DFT results

r2SCAN run on Pt₂Hf (Cmcm, #63) finished: single-crystal elastic constant C44 = 14.0 GPa, single-crystal elastic constant C55 = 74.2 GPa, single-crystal elastic constant C66 = 69.2 GPa
r2SCAN run on TlCr3S5 (C2/m) finished: single-crystal elastic constant C46 = -1.1 GPa
r²SCAN+rVV10 run on C12H22Si2 (P21/c) finished: single-crystal elastic constant C46 = -2.7 GPa
r2SCAN run on Mg₂LaGe (P4/mmm, #123) finished: single-crystal elastic constant C11 = 96.8 GPa, single-crystal elastic constant C12 = 53.7 GPa, single-crystal elastic constant C13 = 21.5 GPa, single-crystal elastic constant C33 = 71.9 GPa, single-crystal elastic constant C44 = 36.2 GPa, single-crystal elastic constant C66 = 55.1 GPa
r2SCAN run on MnCrB (Fddd, #70) finished: single-crystal elastic constant C44 = 188 GPa, single-crystal elastic constant C55 = 181 GPa, single-crystal elastic constant C66 = 180 GPa
r2SCAN run on CaZnSiO4·H2O (Cc) finished: single-crystal elastic constant C11 = 150 GPa, single-crystal elastic constant C12 = 62.0 GPa, single-crystal elastic constant C13 = 66.7 GPa, single-crystal elastic constant C22 = 132 GPa, single-crystal elastic constant C23 = 76.7 GPa, single-crystal elastic constant C33 = 191 GPa
r²SCAN+U run on MnY₃O₇ (C222₁, #20) finished: single-crystal elastic constant C44 = 99.2 GPa, single-crystal elastic constant C55 = 97.0 GPa, single-crystal elastic constant C66 = 82.1 GPa
r²SCAN+U run on CaLaCoNbO6 (Pc) finished: single-crystal elastic constant C46 = 1.9 GPa
r²SCAN+rVV10 run on C₇H₈S (P2₁/c, #14) finished: single-crystal elastic constant C44 = 3.8 GPa, single-crystal elastic constant C55 = 8.5 GPa, single-crystal elastic constant C66 = 5.8 GPa, single-crystal elastic constant C15 = 0.0 GPa, single-crystal elastic constant C25 = -0.7 GPa, single-crystal elastic constant C35 = -2.2 GPa
r2SCAN run on GaLi₃Cs₂O₄ (Ibam, #72) finished: single-crystal elastic constant C11 = 127 GPa, single-crystal elastic constant C12 = 25.1 GPa, single-crystal elastic constant C13 = 22.3 GPa, single-crystal elastic constant C22 = 124 GPa, single-crystal elastic constant C23 = 23.4 GPa, single-crystal elastic constant C33 = 81.9 GPa
r2SCAN run on Ni₂BaS₄ (P2₁/m, #11) finished: single-crystal elastic constant C11 = 110 GPa, single-crystal elastic constant C12 = 39.2 GPa, single-crystal elastic constant C13 = 44.4 GPa, single-crystal elastic constant C22 = 132 GPa, single-crystal elastic constant C23 = 29.5 GPa, single-crystal elastic constant C33 = 64.3 GPa
r²SCAN+rVV10 run on C₁₀H₂₂MgO₂ (C2/c, #15) finished: single-crystal elastic constant C44 = 8.1 GPa, single-crystal elastic constant C55 = 9.4 GPa, single-crystal elastic constant C66 = 6.4 GPa, single-crystal elastic constant C15 = 4.2 GPa, single-crystal elastic constant C25 = -4.3 GPa, single-crystal elastic constant C35 = -5.6 GPa